{"compound": "ordered In0.5Ga0.5F3", "space_group": "R-3", "method": "LDA", "remark": "doubtful: it includes the strain energy of another functional's geometry", "formation energy per atom [eV atom⁻¹]": -2.75}
{"compound": "YMg2Al", "space_group": "P4/mmm", "method": "r2SCAN", "optical reflectivity R at 450 nm [%]": 56, "optical reflectivity R at 550 nm [%]": 55, "optical reflectivity R at 633 nm [%]": 55, "optical reflectivity R at 650 nm [%]": 55}
{"compound": "YSiBO5", "space_group": "P3121", "method": "r2SCAN", "magnitude of the B quadrupole coupling constant [MHz]": 0.675, "B NQR frequency ν_NQR (highest line) [MHz]": 0.360}
{"compound": "NaCu2(SeO4)2(OH)2", "space_group": "C2/m", "method": "HSE06", "calculated Eg [eV]": 2.15}
{"compound": "Rb2Ce2PuS6", "space_group": "C2/m", "method": "r2SCAN+rVV10", "Rb 4p PDOS per atom integrated over occupied states": 6.0, "centre of gravity of the occupied Rb 4p states with respect to the Fermi energy [eV]": -11.14, "Ce 5d PDOS per atom integrated over occupied states": 1.9, "Ce 4f PDOS per atom integrated over occupied states": 1.1, "centre of gravity of the occupied Ce 4f states with respect to the Fermi energy [eV]": -0.78, "Pu 6d PDOS per atom integrated over occupied states": 2.0}
{"compound": "(1 1 0)-oriented Dy2Ta3Ge4 surface", "space_group": "P21/c", "method": "r2SCAN", "surface energy per unit area [J m⁻²]": 1.91}
{"compound": "Hf5Ge4", "space_group": "P63/mcm", "method": "r2SCAN", "imaginary part of the interband dielectric function at 0.5 eV": 45, "imaginary part of the interband dielectric function at 0.75 eV": 26, "imaginary part of the interband dielectric function at 1 eV": 25, "imaginary part of the interband dielectric function at 1.25 eV": 23, "imaginary part of the interband dielectric function at 1.5 eV": 22, "imaginary part of the interband dielectric function at 2 eV": 22}
{"compound": "cadmium telluride", "space_group": "P42/mnm", "method": "r2SCAN+rVV10 shifted to the HSE06 gap", "calculated absorption edge offset above Eg [eV]": 0.05, "photon energy at which the direct absorption coefficient reaches 10 μm⁻¹ [eV]": 2.96, "589 nm absorption coefficient due to k-conserving transitions [per μm]": 4.5, "ideal solar cell efficiency for a 0.5 μm thick absorber with direct absorption only [%]": 27.2}
{"compound": "TiV2Al2", "space_group": "P4/mbm", "method": "r2SCAN", "volume [Å3/atom]": 15.4}
{"compound": "Sc2NiIr", "space_group": "P4/mmm", "method": "r2SCAN", "mean Bader basin volume V_Bader of Sc [Å3]": 10.1, "mean Bader basin volume V_Bader of Ni [Å3]": 18.9, "mean Bader basin volume V_Bader of Ir [Å3]": 25.6}
{"compound": "LaFe4Zn8", "space_group": "I4/mmm", "method": "r2SCAN", "formation energy per atom [eV atom⁻¹]": -0.07}
{"compound": "trigonal SiO2(10-10)/orthorhombic Si2N2O(110) interface", "method": "r2SCAN+rVV10", "closest atomic contact across the interface [Å]": 1.62}